amorphous Ge15Se85 by r2SCAN+rVV10 (remark: a learned potential made the glass) → density 4.24 g/cm³
Ge3SrTi (P63/mmc, no. 194) by DFT (r2SCAN) → resistivity times mean free path along worst axis 37.4 ×10⁻¹⁶ Ω m², spin polarisation of current -23 %